Within HSE06, with r2SCAN's spin-orbit correction, Ge1 Pt1 Se1 (space group Pca21, no. 29) is found to have a computed energy gap of the cell's light-absorbing material of 0.91 eV. Within r²SCAN, Hf1 Mo1 N6 Zr4 (space group P3m1, no. 156) is found to have a unit-cell edge length a of 3.124 Å, a lattice parameter c of 16.48 Å, a density of 8.622 g cm⁻³ and a mean nearest-neighbour distance of 2.247 Å. In4 Ir1 Mg1 (space group Pmma, no. 51) was studied in r²SCAN, where its Ir 5d electron count per atom (filled states) equals 8.2, its occupied Ir 5d band center relative to the Fermi level equals -2.82 eV, its In 5s electron count per atom (filled states) equals 1.1, its occupied In 5s band center relative to the Fermi level equals -5.80 eV, its In 5p electron count per atom (filled states) equals 2.2 and its occupied In 5p band center relative to the Fermi level equals -3.50 eV. Within GGA-PBEsol, Fe1 Ni3 Pd3 Pt1 (space group Pmm2, no. 25) is found to have a magnetization M of 0.80 μ_B/atom. Within r2SCAN+U, TlNpVCl6 (space group P-31c) is found to have a largest sphere-integrated spin magnetic moment of 3.69 μB. Holes in PdSO3 (space group P21/m) was studied in r2SCAN + spin-orbit coupling (remark: The undoped crystal's own electrons and holes change the coefficient by 10 μV/K or more up to 10¹⁹ per cm³ at 900 K, and the second set's often at heavier doping and lower temperature too. Those values hang on the gap, and on giving electrons and holes the same relaxation time. r2SCAN usually makes a gap too narrow. HSE06 gives these bands a gap of 2.38 eV), where its Seebeck coefficient (1e+18 cm⁻³ doping, 300 K) equals 630 μV/K, its Seebeck coefficient (1e+19 cm⁻³ doping, 300 K) equals 432 μV/K, its Seebeck coefficient (1e+20 cm⁻³ doping, 300 K) equals 240 μV/K and its Seebeck coefficient (1e+21 cm⁻³ doping, 300 K) equals 87 μV/K. Within PET-MAD-S 1.6 (machine-learned potential), Li1 Ti1 (space group P4/nmm, no. 129) is found to have a minimum optical phonon frequency ω_min at the Γ point (imaginary modes negative) of 152.6 cm⁻¹. TaV3C2 (space group Imma) was studied in r²SCAN, where its principal EFG component V_zz at the Ta site equals 31.1 ×10²¹ V/m², its Ta-site field-gradient asymmetry parameter equals 0.95, its Ta quadrupolar coupling constant C_Q (absolute value) equals 2386 MHz and its highest Ta NQR frequency equals 462 MHz. Within r2SCAN+rVV10, Fe1 Fr2 Se2 (space group Ibam, no. 72) is found to have a magnetisation μ_0M of 0.26 T. Within r²SCAN, B1 Co1 V1 (space group Pmma, no. 51) is found to have a magnetization M of 0.51 μ_B/atom. Ag1 Br6 La1 Li2 (space group R3, no. 146) was studied in r2SCAN+rVV10, where its splitting of the top two valence bands equals 0.02 eV. Within r²SCAN, TlSc3(BO3)4 (space group R32) is found to have an in-plane electron effective mass m*_ab of 0.70 m₀ and a m_e* along c of 1.1 m₀. Within r²SCAN, the (101) surface of Li2Mo3Se4 (space group P-1) (remark: may be polar) is found to have a γ_surf of 0.48 J m⁻². Within r²SCAN, Au1 Rh1 Ta6 (space group Pm-3, no. 200) is found to have a Ta–Ta nearest-neighbor distance of 2.56 Å, a Ta–Rh nearest-neighbor distance of 2.89 Å and a Ta–Au nearest-neighbor distance of 2.90 Å. Al2 Ta2 Ti1 (space group P4/mbm, no. 127) was studied in MACE-MPA-0 (machine-learned potential), where its elastic tensor component C44 equals 138.3 GPa, its ν_H equals 0.298, its polycrystalline longitudinal sound velocity equals 5.833 km/s, its polycrystalline shear wave velocity equals 3.130 km/s and its Debye temperature Θ_D from the average sound velocity equals 405.5 K. Sr2CuSbP (space group Cmc21) was studied in HSE, where its computed energy gap equals 0.00 eV.